r2SCAN+U predicts that Fe7Ti5O18 (No. 1) has a lowest optical phonon frequency of 114 cm⁻¹.